According to r2SCAN meta-GGA, Hg3Cd2S2Te3 (Cm) has a unit-cell volume of 627.6 Å³, a number of formula units Z of 2 and a volume per atom of 31.38 Å³.